Rb₂Cd(SeO₃)₂ (R-3m), vacancy on the oxygen sublattice by hybrid DFT (HSE06) (remark: further charges may be stable) -> (+/2+) defect level above the top of the valence band 1.05 eV, (+/2+) defect level below the bottom of the conduction band 4.40 eV, (0/+) defect level above the top of the valence band 2.29 eV, (0/+) defect level below the bottom of the conduction band 3.16 eV, (2-/0) defect level above the top of the valence band 4.77 eV, (2-/0) defect level below the bottom of the conduction band 0.68 eV
NaNbS₂ (P6₃/mmc), mobile electrons by r²SCAN with spin–orbit coupling (remark: The undoped crystal's own electrons and holes change the coefficient by 10 μV/K or more up to 10¹⁹ per cm³ at 900 K, and the second set's often at heavier doping and lower temperature too. Those values hang on the gap, and on giving electrons and holes the same relaxation time. r2SCAN usually makes a gap too narrow. HSE06 gives these bands a gap of 1.12 eV) -> Seebeck coefficient (1e+19 cm⁻³ doping, 900 K) -525 μV/K, Seebeck coefficient (1e+20 cm⁻³ doping, 900 K) -345 μV/K, Seebeck coefficient (1e+21 cm⁻³ doping, 900 K) -157 μV/K
Ba₆Zn₂HgIn₃ (Immm), applied [010]–[100] shear of +4.5% by rev-vdW-DF2 -> D(E) averaged from about 0.4 eV below to about 0.4 eV above EF 0.761 states/eV per atom
Y2Ni4GeSb3 (P-4m2), Sn substituting for Sb (4-fold site), 1 in 12 by DFT (r2SCAN) -> ΔE_sub 0.04 eV
Y₈P₃NSe₃ (R-3m) by DFT (r2SCAN) -> G 54.1 GPa, elastic modulus 133 GPa, Poisson's ratio σ 0.23, theoretical density 4.93 g/cm3, B 82.1 GPa, universal anisotropy index A^U 0.60
YAl (Cmcm), (110) surface plane, terminated by Y over Al by DFT (r2SCAN) -> surface energy per unit area 1.44 J m-2
CsBiS₂ (R3m) by GW (G₀W₀@HSE06) -> theoretical band-gap energy 2.17 eV [experiment: CsBiS2 (γ): band gap = 1.1 eV]
Dy₃Se₄ (I-43d) by DFT (r2SCAN) -> abs. cross section per particle volume (small sphere in water, 400–700 nm) 4.8 μm²/μm³, abs. cross section per particle volume (small sphere in water, 700–1350 nm) 11 μm²/μm³
SnTeSe₄ (C2/m) by r²SCAN with spin–orbit coupling (remark: The undoped crystal's own electrons and holes change the coefficient by 10 μV/K or more up to 10¹⁸ per cm³ at 300 K, up to 10¹⁹ at 600 K and up to 10²⁰ at 900 K, and the second set's often at heavier doping and lower temperature too. Those values, of which some even have their sign reversed, hang on the gap, and on giving electrons and holes the same relaxation time. r2SCAN usually makes a gap too narrow. HSE06 gives these bands a gap of 0.47 eV) -> intrinsic electron or hole concentration at 300 K 2.6e+17 per cm³, intrinsic electron or hole concentration at 600 K 7.3e+18 per cm³, intrinsic electron or hole concentration at 900 K 3.2e+19 per cm³
YNiB₂ (Amm2), at p = 6 GPa by HISS -> minimum optical phonon frequency ω_min at the Γ point (imaginary modes negative) 153.1 1/cm
Sn4S6TeSe (P3m1) by r²SCAN+D3(BJ) -> cell volume per atom 24.8 Å3/atom
CdAlBiTe (R3m), holes by HSE06 with spin–orbit coupling -> Seebeck coefficient (1e+18 cm⁻³ doping, 600 K) 72 μV/K, Seebeck coefficient (1e+19 cm⁻³ doping, 600 K) 188 μV/K, Seebeck coefficient (1e+20 cm⁻³ doping, 600 K) 102 μV/K
CrGeS3 (R-3) by r²SCAN+rVV10 -> largest atom-resolved magnetic moment 2.75 Bohr magnetons, saturation magnetic polarisation Js 0.00 T, energy gain of the FM state over the most stable alternative spin configuration -3 meV per magnetic atom
GeO₂, vanadium diffusing interstitially, α-quartz, doubly positive, unpaired electrons: 3 by RPA+ on r²SCAN's orbitals (remark: this method missed its lab check) -> migration barrier along [0 0 1] 0.27 eV
La₃Pt₂Ge₄ (C2/m) by DFT (r2SCAN) -> C11 145 GPa, C12 66.2 GPa, C13 59.9 GPa, C22 168 GPa, C23 74.4 GPa, C33 146 GPa
Y₂CoAu (P4/mmm) by DFT (r2SCAN) -> real part of the dielectric function at 633 nm 1.4, imaginary part of the relative permittivity at 633 nm 12